[r²SCAN] Ti3Mo2Pt (space group Cmmm, No. 65): formation energy = -0.5 eV per atom
[r²SCAN] BaCaPbBi (space group Pmmm): formation energy = -0.7 eV per atom